scandium tin nitride (Sc2SnN) (P6_3/mmc, hexagonal), (11-20) surface, film thickness 8.2 Å
functional: DFT-PBEsol
work function: 3.28 eV

Sc2Al intermetallic (P6_3/mmc, hexagonal), (0001) surface, Sc termination above ScAl
functional: DFT-r2SCAN
work function: 2.68 eV

molybdenum silicide (Mo2Si) (I4/mcm, tetragonal), (110) surface, half a layer of Mo termination above 2 Si
functional: DFT-r2SCAN
work function: 4.47 eV

scandium phosphide (Sc3P2) (Pnma, orthorhombic), (001) surface, P termination above Sc
functional: DFT-r2SCAN
work function: 3.18 eV

yttrium boride (Y2B5) (P2_1/c, monoclinic), (001) surface, 2 Y termination above B
functional: DFT-r2SCAN
work function: 2.60 eV

rhodium cadmium germanide (Rh2CdGe) (P4/mmm, tetragonal), (110) surface
functional: DFT-r2SCAN
work function: 4.51 eV

magnesium iridium palladium silicide (Mg4IrPdSi2) (P-6m2, hexagonal), (10-11) surface, half a layer of Mg termination above MgSi and Pd
functional: DFT-r2SCAN
work function: 3.37 eV

LaAg3Al2 intermetallic (P6/mmm, hexagonal), (10-10) surface, LaAg termination above Al
functional: DFT-r2SCAN
work function: 2.95 eV